Calculated properties

DFT (r2SCAN) gives Pd5Te6 (space group C2/m) a mean interband contribution to Im ε between 800 and 2500 nm of 57.5, a volume-normalized absorption cross-section of a small spherical particle in water, averaged over λ = 700–1350 nm of 2.4 μm² per μm³ and a volume-normalized absorption cross-section of a small spherical particle in water, averaged over λ = 400–700 nm of 33.0 μm² per μm³.